| compound | symmetry | functional | result |
|---|---|---|---|
| BiAlPd₄Y₄ | P4/m | DFT (PBE) | cell volume 223.5 Å³; number of atoms in the cell 10; volume per atom 22.35 Å³ |
| PtLaSiN | P4/nmm | DFT (r2SCAN) | cell volume 134.0 Å³; number of formula units Z 2; volume per atom 16.75 Å³ |